Computed values

CsCl-type CoTi, under biaxial strain of +3% in the (110) plane, other dimensions fixed | hybrid DFT (HSE06) (remark: doubtful) | calculated band gap 0.00 eV; vs experiment: unstrained CoTi (Pm-3m): band gap = 0 eV (a metal, no gap)
IrSb₃S₆ (P2₁/m) | hybrid DFT (HSE06) | calculated band gap 1.27 eV
CoSrN₂ (Cmce) | PBEsol+DMFT | calculated band gap 0.00 eV
TaMg₂N₃ (C2/c), +1.5% uniaxial strain parallel to [010] | DFT (LDA) | calculated band gap 1.56 eV